{"compound": "intermetallic CoAgAl (1 1 0)", "space_group": "I4mm, No. 107", "system": "8.2 Å film", "method": "DFT-LDA", "remark": "doubtful: it includes the strain energy of another functional's geometry", "surface energy [J/m²]": 1.90}
{"compound": "Sr4HfZr3O12 (strontium hafnium zirconium oxide)", "space_group": "P-1, No. 2", "method": "r²SCAN", "electron density of states mass [m_e]": 0.84, "effective density of conduction states at 300 K [per cm³]": 1.9e+19, "distance to the next conduction band [eV]": 0.07, "hole mass [m_e]": 4.2, "hole density of states mass [m_e]": 13, "effective density of valence states at 300 K [per cm³]": 1.2e+21}
{"compound": "La3Y3P2As4", "space_group": "C2, No. 5", "system": "+3% uniaxial strain along [010]", "method": "r²SCAN", "calculated band gap [eV]": 0.00}
{"compound": "intermetallic HfFe2Al5", "space_group": "I4/mmm, No. 139", "method": "r2SCAN + SOC", "spin magnetisation [T]": 0.45}
{"compound": "MoReS4 (molybdenum rhenium sulfide)", "system": "neutral Mo(Re) defect (site 2 of 2) in a sheet, 36-atom cell", "method": "r²SCAN", "remark": "doubtful: a missing or small moment may come from starting with too little spin, or none", "work function [eV]": 4.58}
{"compound": "Sc4C2BiS", "space_group": "P-6m2, No. 187", "method": "r²SCAN", "absorption of a small sphere in water (400 to 700 nm) [μm²/μm³]": 16, "absorption of a small sphere in water (700 to 1350 nm) [μm²/μm³]": 7.3}
{"compound": "KNaAgF6 (potassium sodium silver fluoride)", "space_group": "C2, No. 5", "method": "r²SCAN", "net moment [μB per atom]": 0.11}
{"compound": "Sr2ScGaSe5", "space_group": "Cmc21", "method": "r2SCAN+rVV10", "remark": "without LO-TO splitting", "top optical phonon [cm⁻¹]": 300}
{"compound": "BiInAl2S6 (bismuth indium aluminum sulfide)", "space_group": "C2/c, No. 15", "method": "r²SCAN", "bulk over shear modulus": 2.46, "longitudinal sound speed [km/s]": 5.04, "transverse sound speed [km/s]": 2.59, "mean sound speed [km/s]": 2.90, "Debye temperature [K]": 303, "minimum lattice thermal conductivity [W/(m K)]": 0.70}
{"compound": "Fr2Li3At5", "space_group": "C2/m, No. 12", "method": "r2SCAN+rVV10", "energy above hull [meV/atom]": 7, "density [g/cm³]": 6.00, "formation energy with spin-orbit coupling [eV/atom]": -1.195}
{"compound": "intermetallic Hf4Ru5Al", "space_group": "P4/mmm, No. 123", "method": "r²SCAN", "electrons per atom (filled shells, Hf 5d)": 2.8, "band centre from the Fermi level (filled shells, Hf 5d) [eV]": -2.84, "electrons per atom (filled shells, Ru 4d)": 7.4, "band centre from the Fermi level (filled shells, Ru 4d) [eV]": -2.51, "electrons per atom (filled shells, Al 3p)": 2.1, "band centre from the Fermi level (filled shells, Al 3p) [eV]": -3.46}
{"compound": "intermetallic MnFe2Co3", "space_group": "P4/mmm, No. 123", "system": "+2.4% biaxial strain in the (110) plane, other dimensions held", "method": "GGA-PBEsol", "net moment [μB per atom]": 2.29}